- Ta₈ZrNb₃ (space group #12): PET-OMAD-S (machine-learned potential) cell volume V (24 atoms) 429.6 Å³, volume per atom 17.90 Å³
- Sn2Ge (space group Fm-3m): rSCAN cell volume V 331.5 Å³, number of formula units Z 4
- Gd2S3-type yttria: DFT-r2SCAN cell volume V 256.0 Å³, number of formula units Z 4, volume per atom 12.80 Å³
- Si₂GeN₄ (space group #11): DFT-r2SCAN cell volume V (Z = 2) 154.2 Å³, volume per atom 11.02 Å³